{"formula": "a-Si0.95Y0.05O0.439N1.024", "xc": "r2SCAN+rVV10", "remark": "a learned potential made the glass; this method failed its lab check; its conductivities tend to be low", "thermal conductivity (Allen-Feldman, 600 K) [W/m-K]": 1.51}
{"formula": "amorphous Ge29Sn27In23Zn21 oxide", "xc": "r2SCAN+rVV10", "remark": "a learned potential made the glass; this method failed its lab check; its conductivities tend to be low", "thermal conductivity (Allen-Feldman, 600 K) [W/m-K]": 0.801}
{"formula": "a-Ge38.1Sb9.52Te52.38 (at.%)", "xc": "r2SCAN+rVV10", "remark": "a learned potential made the glass; this method failed its lab check; its conductivities tend to be low", "thermal conductivity (Allen-Feldman, 100 K) [W/m-K]": 0.158, "thermal conductivity (Allen-Feldman, 150 K) [W/m-K]": 0.165, "thermal conductivity (Allen-Feldman, 200 K) [W/m-K]": 0.167, "thermal conductivity (Allen-Feldman, 250 K) [W/m-K]": 0.169, "thermal conductivity (Allen-Feldman, 400 K) [W/m-K]": 0.170, "thermal conductivity (Allen-Feldman, 500 K) [W/m-K]": 0.170}
{"formula": "a-Si0.95Al0.05O0.79N0.79", "xc": "r2SCAN+rVV10", "remark": "a learned potential made the glass; this method failed its lab check; its conductivities tend to be low", "thermal conductivity (Allen-Feldman, 100 K) [W/m-K]": 0.461, "thermal conductivity (Allen-Feldman, 150 K) [W/m-K]": 0.719, "thermal conductivity (Allen-Feldman, 200 K) [W/m-K]": 0.915, "thermal conductivity (Allen-Feldman, 250 K) [W/m-K]": 1.06, "thermal conductivity (Allen-Feldman, 400 K) [W/m-K]": 1.33, "thermal conductivity (Allen-Feldman, 500 K) [W/m-K]": 1.42}
{"formula": "amorphous As31Ge27Te42", "xc": "r2SCAN+rVV10", "remark": "a learned potential made the glass; this method failed its lab check; its conductivities tend to be low", "thermal conductivity (Allen-Feldman, 600 K) [W/m-K]": 0.143}
{"formula": "amorphous Si53Ca47 oxide", "xc": "r2SCAN+rVV10", "remark": "a learned potential made the glass; this method failed its lab check; its conductivities tend to be low", "thermal conductivity (Allen-Feldman, 100 K) [W/m-K]": 0.461, "thermal conductivity (Allen-Feldman, 150 K) [W/m-K]": 0.612, "thermal conductivity (Allen-Feldman, 200 K) [W/m-K]": 0.707, "thermal conductivity (Allen-Feldman, 250 K) [W/m-K]": 0.770, "thermal conductivity (Allen-Feldman, 400 K) [W/m-K]": 0.876, "thermal conductivity (Allen-Feldman, 500 K) [W/m-K]": 0.912}
{"formula": "amorphous Hf79Zr11Lu10 oxide", "xc": "r2SCAN+rVV10", "remark": "a learned potential made the glass; this method failed its lab check; its conductivities tend to be low", "thermal conductivity (Allen-Feldman, 600 K) [W/m-K]": 0.998}
{"formula": "amorphous Al57Mg33Si10 oxide", "xc": "r2SCAN+rVV10", "remark": "a learned potential made the glass; this method failed its lab check; its conductivities tend to be low", "thermal conductivity (Allen-Feldman, 100 K) [W/m-K]": 0.575, "thermal conductivity (Allen-Feldman, 150 K) [W/m-K]": 0.889, "thermal conductivity (Allen-Feldman, 200 K) [W/m-K]": 1.12, "thermal conductivity (Allen-Feldman, 250 K) [W/m-K]": 1.28, "thermal conductivity (Allen-Feldman, 400 K) [W/m-K]": 1.54, "thermal conductivity (Allen-Feldman, 500 K) [W/m-K]": 1.62}
{"formula": "a-(Ga2O3)0.148(La2O3)0.142(TeO2)0.71", "xc": "r2SCAN+rVV10", "remark": "a learned potential made the glass; this method failed its lab check; its conductivities tend to be low", "thermal conductivity (Allen-Feldman, 600 K) [W/m-K]": 0.580}
{"formula": "a-(HfO2)0.497(SiO2)0.422(La2O3)0.081", "xc": "r2SCAN+rVV10", "remark": "a learned potential made the glass; this method failed its lab check; its conductivities tend to be low", "thermal conductivity (Allen-Feldman, 600 K) [W/m-K]": 0.709}
{"formula": "amorphous C56Si44 at 2.352 g/cm³", "xc": "r2SCAN+rVV10", "remark": "a learned potential made the glass; this method failed its lab check; its conductivities tend to be low", "thermal conductivity (Allen-Feldman, 100 K) [W/m-K]": 0.443, "thermal conductivity (Allen-Feldman, 150 K) [W/m-K]": 0.698, "thermal conductivity (Allen-Feldman, 200 K) [W/m-K]": 0.877, "thermal conductivity (Allen-Feldman, 250 K) [W/m-K]": 0.999, "thermal conductivity (Allen-Feldman, 400 K) [W/m-K]": 1.18, "thermal conductivity (Allen-Feldman, 500 K) [W/m-K]": 1.24}
{"formula": "amorphous Ti60Zr28Mg12 oxide", "xc": "r2SCAN+rVV10", "remark": "a learned potential made the glass; this method failed its lab check; its conductivities tend to be low", "thermal conductivity (Allen-Feldman, 600 K) [W/m-K]": 1.36}
{"formula": "a-Ge8Sb36Te56 (at.%)", "xc": "r2SCAN+rVV10", "remark": "a learned potential made the glass; this method failed its lab check; its conductivities tend to be low", "thermal conductivity (Allen-Feldman, 600 K) [W/m-K]": 0.155}
{"formula": "a-Ge23Sb6Se47S24 (at.%)", "xc": "r2SCAN+rVV10", "remark": "a learned potential made the glass; this method failed its lab check; its conductivities tend to be low", "thermal conductivity (Allen-Feldman, 100 K) [W/m-K]": 0.115, "thermal conductivity (Allen-Feldman, 150 K) [W/m-K]": 0.123, "thermal conductivity (Allen-Feldman, 200 K) [W/m-K]": 0.127, "thermal conductivity (Allen-Feldman, 250 K) [W/m-K]": 0.129, "thermal conductivity (Allen-Feldman, 400 K) [W/m-K]": 0.131, "thermal conductivity (Allen-Feldman, 500 K) [W/m-K]": 0.132}
{"formula": "amorphous Si0.37Y0.34Hf0.29O1.83", "xc": "r2SCAN+rVV10", "remark": "a learned potential made the glass; this method failed its lab check; its conductivities tend to be low", "thermal conductivity (Allen-Feldman, 100 K) [W/m-K]": 0.380, "thermal conductivity (Allen-Feldman, 150 K) [W/m-K]": 0.503, "thermal conductivity (Allen-Feldman, 200 K) [W/m-K]": 0.589, "thermal conductivity (Allen-Feldman, 250 K) [W/m-K]": 0.649, "thermal conductivity (Allen-Feldman, 400 K) [W/m-K]": 0.751, "thermal conductivity (Allen-Feldman, 500 K) [W/m-K]": 0.785}
{"formula": "a-Ge36S64 (at.%)", "xc": "r2SCAN+rVV10", "remark": "a learned potential made the glass; this method failed its lab check; its conductivities tend to be low", "thermal conductivity (Allen-Feldman, 100 K) [W/m-K]": 0.184, "thermal conductivity (Allen-Feldman, 150 K) [W/m-K]": 0.210, "thermal conductivity (Allen-Feldman, 200 K) [W/m-K]": 0.224, "thermal conductivity (Allen-Feldman, 250 K) [W/m-K]": 0.233, "thermal conductivity (Allen-Feldman, 400 K) [W/m-K]": 0.244, "thermal conductivity (Allen-Feldman, 500 K) [W/m-K]": 0.247}
{"formula": "a-Si8Te52S40 (at.%)", "xc": "r2SCAN+rVV10", "remark": "a learned potential made the glass; this method failed its lab check; its conductivities tend to be low", "thermal conductivity (Allen-Feldman, 600 K) [W/m-K]": 0.139}
{"formula": "a-In18Te70Se12 (at.%)", "xc": "r2SCAN+rVV10", "remark": "a learned potential made the glass; this method failed its lab check; its conductivities tend to be low", "thermal conductivity (Allen-Feldman, 100 K) [W/m-K]": 0.133, "thermal conductivity (Allen-Feldman, 150 K) [W/m-K]": 0.138, "thermal conductivity (Allen-Feldman, 200 K) [W/m-K]": 0.140, "thermal conductivity (Allen-Feldman, 250 K) [W/m-K]": 0.141, "thermal conductivity (Allen-Feldman, 400 K) [W/m-K]": 0.142, "thermal conductivity (Allen-Feldman, 500 K) [W/m-K]": 0.142}
{"formula": "a-C69Si31 (density 2.896 g/cm³)", "xc": "r2SCAN+rVV10", "remark": "a learned potential made the glass; this method failed its lab check; its conductivities tend to be low", "thermal conductivity (Allen-Feldman, 100 K) [W/m-K]": 0.461, "thermal conductivity (Allen-Feldman, 150 K) [W/m-K]": 0.760, "thermal conductivity (Allen-Feldman, 200 K) [W/m-K]": 0.985, "thermal conductivity (Allen-Feldman, 250 K) [W/m-K]": 1.15, "thermal conductivity (Allen-Feldman, 400 K) [W/m-K]": 1.41, "thermal conductivity (Allen-Feldman, 500 K) [W/m-K]": 1.49}
{"formula": "a-P5Te49Se46 (at.%)", "xc": "r2SCAN+rVV10", "remark": "a learned potential made the glass; this method failed its lab check; its conductivities tend to be low", "thermal conductivity (Allen-Feldman, 100 K) [W/m-K]": 0.127, "thermal conductivity (Allen-Feldman, 150 K) [W/m-K]": 0.132, "thermal conductivity (Allen-Feldman, 200 K) [W/m-K]": 0.133, "thermal conductivity (Allen-Feldman, 250 K) [W/m-K]": 0.134, "thermal conductivity (Allen-Feldman, 400 K) [W/m-K]": 0.135, "thermal conductivity (Allen-Feldman, 500 K) [W/m-K]": 0.135}
{"formula": "a-As29S71 (at.%)", "xc": "r2SCAN+rVV10", "remark": "a learned potential made the glass; this method failed its lab check; its conductivities tend to be low", "thermal conductivity (Allen-Feldman, 600 K) [W/m-K]": 0.178}
{"formula": "a-Si0.7Mg0.3O1.016N0.456", "xc": "r2SCAN+rVV10", "remark": "a learned potential made the glass; this method failed its lab check; its conductivities tend to be low", "thermal conductivity (Allen-Feldman, 100 K) [W/m-K]": 0.487, "thermal conductivity (Allen-Feldman, 150 K) [W/m-K]": 0.729, "thermal conductivity (Allen-Feldman, 200 K) [W/m-K]": 0.901, "thermal conductivity (Allen-Feldman, 250 K) [W/m-K]": 1.02, "thermal conductivity (Allen-Feldman, 400 K) [W/m-K]": 1.24, "thermal conductivity (Allen-Feldman, 500 K) [W/m-K]": 1.31}
{"formula": "a-(Al2O3)0.65(La2O3)0.35", "xc": "r2SCAN+rVV10", "remark": "a learned potential made the glass; this method failed its lab check; its conductivities tend to be low", "thermal conductivity (Allen-Feldman, 600 K) [W/m-K]": 1.09}
{"formula": "a-C78Si12N10 (density 2.851 g/cm³)", "xc": "r2SCAN+rVV10", "remark": "a learned potential made the glass; the alloy has partly unmixed; this method failed its lab check; its conductivities tend to be low", "thermal conductivity (Allen-Feldman, 100 K) [W/m-K]": 0.439, "thermal conductivity (Allen-Feldman, 150 K) [W/m-K]": 0.794, "thermal conductivity (Allen-Feldman, 200 K) [W/m-K]": 1.13, "thermal conductivity (Allen-Feldman, 250 K) [W/m-K]": 1.41, "thermal conductivity (Allen-Feldman, 400 K) [W/m-K]": 1.99, "thermal conductivity (Allen-Feldman, 500 K) [W/m-K]": 2.21}